Simulation summary

r²SCAN run on Co₆Y₁₂Ca [Im3̄] finished: modulus of rigidity = 20.8 GPa, E-modulus = 53.4 GPa, Poisson's ratio σ = 0.28, volumetric mass density = 4.96 g/cm3, bulk modulus of elasticity = 40.6 GPa, universal elastic anisotropy index = 0.01
PET-OMAD-S+D3(BJ) (machine-learned potential) run on H6S2IBr [R3m] finished: B0 = 17 GPa
r²SCAN run on orthorhombic Ba₂SiO₄ finished: n(Ba 5p) per atom summed over filled states = 5.9, occupied Ba 5p band center relative to the valence band maximum = -10.44 eV, n(Si 3p) per atom summed over filled states = 0.9, occupied Si 3p band center relative to the valence band maximum = -3.19 eV, n(O 2p) per atom summed over filled states = 5.3, occupied O 2p band center relative to the valence band maximum = -1.68 eV
r2SCAN+rVV10 run on Ba2IrAgN [P4/mmm] finished: single-crystal elastic constant C11 = 106 GPa, single-crystal elastic constant C12 = 23.0 GPa, single-crystal elastic constant C13 = 30.6 GPa, single-crystal elastic constant C33 = 316 GPa, single-crystal elastic constant C44 = 20.2 GPa, single-crystal elastic constant C66 = 15.7 GPa
r²SCAN run on Ti3Ni2RhGa3 [P-62m] finished: Ti atomic magnetic moment μ(Ti) = 0.27 μ_B, Ni atomic magnetic moment μ(Ni) = 0.22 μ_B, Rh atomic magnetic moment μ(Rh) = 0.04 μ_B
HSE06 + SOC run on AuTeI [P2₁/c], electron carriers finished: maximum power factor per unit relaxation time (PF/τ) at 300 K = 23 ×10¹⁰ W/(m K² s), maximum power factor per unit relaxation time (PF/τ) at 600 K = 35 ×10¹⁰ W/(m K² s), maximum power factor per unit relaxation time (PF/τ) at 900 K = 38 ×10¹⁰ W/(m K² s)
r²SCAN run on Zr₃Rb₂OF₁₂ [R3̄m] finished: mean Bader charge on rubidium atoms = 0.93 e, mean Bader charge on zirconium atoms = 2.87 e, mean Bader charge on oxygen atoms = -1.27 e, mean Bader charge on fluorine atoms = -0.77 e
HSE run on Zn3Se2Te [P31m] finished: computed direct band gap = 1.935 eV
r²SCAN run on Pd₂MnZn₂O₈ [C2/m], absolute temperature 600 K finished: intragrain lattice thermal conductivity along a for a grain size of 100 nm = 2.1 W/mK, intragranular κ_lat along the b axis (grain size 100 nm) = 4.9 W/mK, lattice thermal conductivity along the c axis within a single 100 nm grain = 4.4 W/mK
HSE run on C₁₇H₁₂F₃NO₂ [P1̄] finished: computed Eg (direct) = 3.88 eV, computed Eg^SOC = 3.85 eV
r²SCAN run on IrAsTe [Pmn2₁] finished: cell volume per atom = 20.7 Å³/atom
HSE run on BiYNa₂Te₄ [P2/m] finished: computed direct band gap = 2.109 eV, direction-averaged hole mass mh (harmonic mean) = 0.366 mₑ
HSE run on TbPmCs₂O₄ [P2/m] (remark: 4f levels left out) finished: computed band gap = 3.87 eV
r2SCAN and HSE06 run on CuS2O7 [P-1] finished: static dielectric constant κ = 5.2
r2SCAN+rVV10 run on monolayer MoSe2 on As(0001) finished: unrelaxed work of adhesion = 0.261 J m-2, vertical separation dz at the interface = 3.58 angstrom, work function Φ of the contact = 4.377 eV, vacuum level shift on adding the 2D layer = -0.012 eV
r²SCAN run on Sc₄GeN₃ [P6₃/mmc] finished: mean Bader atomic volume of scandium = 9.4 Å^3, mean Bader atomic volume of germanium = 25.8 Å^3, mean Bader atomic volume of nitrogen = 14.3 Å^3